Calculated properties

Crystal & Space group & Theory & Result \\
\hline
K$_{5}$Zr$_{2}$F$_{13}$ & C2/m & DFT-r2SCAN & electron effective mass at 3° from the c axis 5.3 m0; m$_{e}$* along b 19 m0; electron eff. mass (3° off the (100) normal) 22 m0 \\
Np$_{2}$Au$_{3}$Al$_{4}$Si$_{2}$ & Cmmm & DFT-r2SCAN & spontaneous magnetization 0.45 T; spin polarization at E$_{F}$ 10 % \\